Calculated properties

SiSe2 in I-42d by HSE06 hybrid DFT → net spin moment 0.00 μ_B/atom
LiCrW2O8 in C2/c by r²SCAN+U → net spin moment 0.00 μ_B/atom
Mo2FeB2 in P4/mbm, +2.4% biaxial strain in the (110) plane, other dimensions held by WC → net spin moment 0.39 μ_B/atom
KGa4AlSnP6 in P3m1 by HSE06 hybrid DFT → net spin moment 0.00 μ_B/atom
Lu4TiSn3O14 in R-3m by r2SCAN meta-GGA → net spin moment 0.00 μ_B/atom
Co4Ni3Pt in P2/m by r2SCAN meta-GGA → net spin moment 1.26 μ_B/atom
FeNi9Zn2 in P4/mmm, at a pressure of 7.5 GPa by r2SCAN meta-GGA → net spin moment 0.64 μ_B/atom
Rb4MoS4 in P-43m, shear strain of +1.2% between the [110] and [001] directions by WC → net spin moment 0.22 μ_B/atom
Ac3Al2TiO9 in C2/m by r²SCAN+U → net spin moment 0.00 μ_B/atom
Sm2DyAu3Sb4 in I-42d by r2SCAN meta-GGA (remark: 4f moments left out) → net spin moment 0.00 μ_B/atom
Fe2Co2PtNi in P4/mmm by HLE17 → net spin moment 1.72 μ_B/atom
TaNb5C6 in P6_3/mcm by r2SCAN meta-GGA → net spin moment 0.00 μ_B/atom
Zr5Co4Ni in Cmcm by r2SCAN meta-GGA → net spin moment 0.00 μ_B/atom
Mg30CoTiO32 in P4/mmm by r²SCAN+U → net spin moment 0.05 μ_B/atom
Fe3Al2Si3O12 in Ia-3d by rVV10 (remark: in its own antiferromagnetic order) → net spin moment 0.00 μ_B/atom
CaLaMnNbO6 in Pc by r²SCAN+U → net spin moment 0.00 μ_B/atom
IrAsO5 in P-1 by r²SCAN+rVV10 → net spin moment 0.00 μ_B/atom
NbCo2Ga in Fm-3m by r²SCAN+SOC → net spin moment 0.50 μ_B/atom; vs experiment: saturation moment per atom 0.347 μB (at 4.2 or 5 K)
K2BaMg2Pb5 in Immm by r2SCAN meta-GGA → net spin moment 0.00 μ_B/atom
MgZrCo4 in F-43m by HSE06 hybrid DFT → net spin moment 1.05 μ_B/atom
wolframite-type NiMoO4, under biaxial strain of +1% in the (010) plane by r2SCAN meta-GGA (remark: not the ground state) → net spin moment 0.33 μ_B/atom
Sr4CrMoO8 in Cmmm by r2SCAN meta-GGA → net spin moment 0.26 μ_B/atom
Y2O2(O2) in P31m by r2SCAN meta-GGA → net spin moment 0.00 μ_B/atom
RbAgF4 in I4/mcm by r²SCAN+rVV10 → net spin moment 0.00 μ_B/atom